FeZrBr6 (C2/c) | r2SCAN+U (remark: the magnetic order is undecided) | total magnetic moment per formula unit: 0.00 μB
Sc3RhSi3 (Pnma) | r²SCAN (remark: the magnetic order is undecided) | total magnetic moment: 0.24 μB/formula unit